Calculated properties

Formula  Space group  Theory  Interband ε2 (0.5 eV)  Interband ε2 (0.75 eV)  Interband ε2 (1 eV)  Interband ε2 (1.25 eV)  Interband ε2 (1.5 eV)  Interband ε2 (2 eV)
In2ZnMg2  Amm2, no. 38  DFT-r2SCAN  92  40  40  31  24  23